First-principles data

Q: What does PBEsol give for NbMo3Ir6Co6 [Imm2] (remark: another spin order may be lower)?
A: The total magnetic moment is 2.66 μB per formula unit.

Q: What does r2SCAN give for cubic calcium metasilicate perovskite?
A: The total spin moment is 0.00 μB per formula unit.